Simulation summary

EuO(OH) [Pmn21] was studied in r2SCAN+rVV10, where its density equals 6.68 g/cm³, its energy above competing phases equals 26 meV/atom and its cohesive energy equals 5.05 eV/atom.

orthorhombic ReAl6 [Cmcm, #63] was studied in r2SCAN+rVV10, where its density equals 5.18 g/cm³, its energy above competing phases equals 19 meV/atom, its cohesive energy equals 4.55 eV/atom and its states at Fermi level equals 0.20 per eV per atom. As measured, it has a density of 5.1 g/cm³ (X-ray).

cubic BaBiScHfO6 [F-43m, #216] was studied in r²SCAN, where its density equals 7.91 g/cm³, its energy above competing phases equals 211 meV/atom and its cohesive energy equals 6.08 eV/atom.

Within r²SCAN, monoclinic FrAl3O5 [C2/c, #15] is found to have a density of 4.13 g/cm³ and an energy above competing phases of 47 meV/atom.

reidite (ZrSiO4) [I41/a] was studied in r²SCAN, where its density equals 5.15 g/cm³, its energy above competing phases equals 69 meV/atom and its cohesive energy equals 6.97 eV/atom. Measurements on ZrSiO4 (I41/a) find a density of 5.16 g/cm³ (reidite, scheelite type).

monoclinic Sr4MnFeN4 [Cm, #8] was studied in r²SCAN, where its density equals 4.71 g/cm³, its energy above competing phases equals 40 meV/atom and its cohesive energy equals 4.19 eV/atom.

Within GGA-PBE, tetragonal Li2MnOTe [P4/mmm, #123] is found to have a density of 4.82 g/cm³, an energy above competing phases of 57 meV/atom and a cohesive energy of 3.71 eV/atom.

Within r2SCAN+rVV10, tetragonal KAg2PO4 [I-42m, #121] is found to have a density of 5.16 g/cm³, an energy above competing phases of -4 meV/atom and a cohesive energy of 4.43 eV/atom.

orthorhombic Zn2(NH2)F3 [Pnma, #62] was studied in r2SCAN+rVV10, where its density equals 3.71 g/cm³ and its cohesive energy equals 3.56 eV/atom.

Within r²SCAN, tetragonal Sr3MnBi2O [P4/nmm, #129] is found to have a density of 6.02 g/cm³, an energy above competing phases of 50 meV/atom and a cohesive energy of 3.69 eV/atom.

Within r2SCAN+U, monoclinic Ni3Pd2Cl10 [C2/m, #12] is found to have a density of 3.74 g/cm³ and an energy above competing phases of 34 meV/atom.

Within r²SCAN, CaNiN [P4/mmm] is found to have a density of 4.22 g/cm³ and a cohesive energy of 4.57 eV/atom.

Within r2SCAN+rVV10, orthorhombic ordered PbBr0.5Cl1.5 [Pmc21, #26] is found to have a density of 5.55 g/cm³, an energy above competing phases of 39 meV/atom and a cohesive energy of 3.27 eV/atom.

rhombohedral W4Nb [R-3m, #166] was studied in GGA-PBEsol, where its density equals 17.21 g/cm³, its mean distance to the nearest neighbour equals 2.738 Å, its lattice constant a equals 4.487 Å, its lattice constant c equals 13.75 Å and its mean distance from the Nb site to its 8 nearest neighbours equals 2.755 Å.

Ag2MgSnS4 [P2/m] was studied in r2SCAN+rVV10, where its density equals 5.32 g/cm³, its energy above competing phases equals 32 meV/atom, its cohesive energy equals 3.63 eV/atom and its states at Fermi level equals 0.12 per eV per atom.

orthorhombic CaZn [Cmcm, #63] was studied in r²SCAN, where its density equals 3.35 g/cm³, its energy above competing phases equals -4 meV/atom, its cohesive energy equals 2.03 eV/atom and its states at Fermi level equals 0.75 per eV per atom. Measurements on it find a density of 3.23 g/cm³ (CrB type, X-ray density, X-ray diffraction).

tetragonal VCrH [P4/nmm, #129] was studied in GGA-PBE, where its density equals 6.26 g/cm³, its energy above competing phases equals 57 meV/atom, its cohesive energy equals 4.00 eV/atom and its states at Fermi level equals 0.51 per eV per atom.

Within r²SCAN, SbO(PO4) [C2/c] is found to have a density of 4.43 g/cm³, an energy above competing phases of -105 meV/atom and a cohesive energy of 4.82 eV/atom.

cubic Li2MgSn [Fm-3m, #225] was studied in r²SCAN, where its density equals 3.55 g/cm³, its energy above competing phases equals 45 meV/atom, its cohesive energy equals 2.39 eV/atom and its states at Fermi level equals 0.20 per eV per atom.

Within r2SCAN+D4, tetragonal WOI4 [I4/m, #87] is found to have a density of 6.21 g/cm³ and a states at Fermi level of 0.11 per eV per atom.

orthorhombic TiTcB4 [Immm, #71] was studied in r²SCAN, where its density equals 6.19 g/cm³, its energy above competing phases equals 166 meV/atom, its cohesive energy equals 6.56 eV/atom and its states at Fermi level equals 0.28 per eV per atom.

tetragonal SrOs2Ge2 [I4/mmm, #139] was studied in r²SCAN, where its density equals 10.65 g/cm³, its cohesive energy equals 5.42 eV/atom and its states at Fermi level equals 0.522 per eV per atom.

orthorhombic Cs2CdZrSe4 [Fddd, #70] was studied in r²SCAN, where its density equals 4.28 g/cm³ and its cohesive energy equals 3.67 eV/atom.

Within r²SCAN, Mg2Ru5Sb3 [R-3m] is found to have a density of 9.78 g/cm³, an energy above competing phases of 53 meV/atom, a cohesive energy of 4.46 eV/atom and a states at Fermi level of 0.22 per eV per atom.

orthorhombic AlCrVTe4 [Pmc21, #26] was studied in r²SCAN, where its density equals 5.40 g/cm³ and its cohesive energy equals 3.47 eV/atom.

Within r2SCAN+rVV10, CoF2·2H2O [C2/m] is found to have a density of 3.04 g/cm³ and a cohesive energy of 3.89 eV/atom.

cubic RbCrCl3 [Pm-3m, #221] was studied in r2SCAN+U+rVV10, where its density equals 3.34 g/cm³, its energy above competing phases equals -8 meV/atom and its states at Fermi level equals 0.17 per eV per atom.

Within r²SCAN, Fe2MoO4 [Pma2] is found to have a density of 5.87 g/cm³, an energy above competing phases of 91 meV/atom, a cohesive energy of 5.39 eV/atom and a states at Fermi level of 0.49 per eV per atom.

orthorhombic LiBaNdTe3 [Cmcm, #63] was studied in GGA-PBE, where its density equals 5.44 g/cm³ and its energy above competing phases equals -18 meV/atom.

trigonal NaBiTeSe [P3m1, #156] (3 + 3 superlattice) was studied in GGA-PBE, where its density equals 4.955 g/cm³, its mean distance to the nearest neighbour equals 2.893 Å, its lattice constant a equals 5.196 Å, its lattice constant c equals 18.86 Å, its mean distance from Te to its 4 nearest neighbours equals 3.015 Å and its mean distance from Se to its 4 nearest neighbours equals 2.976 Å.

Within r²SCAN, rhombohedral CsVF6 [R-3, #148] is found to have a density of 3.64 g/cm³, an energy above competing phases of -150 meV/atom and a cohesive energy of 4.44 eV/atom.

cubic ZrPt2Zn [Fm-3m, #225] was studied in r²SCAN, where its density equals 13.70 g/cm³, its cohesive energy equals 5.53 eV/atom and its states at Fermi level equals 0.46 per eV per atom.